First-principles data

HSE12 gives Si4AsN3O2 (P1, #1) (ordered, space group P1, 46% unlike pairs) (remark: doubtful: it includes the strain energy of another functional's geometry) a relative energy vs. the P1 ordering with 54% heteroatomic pairs of 0.001 meV atom⁻¹.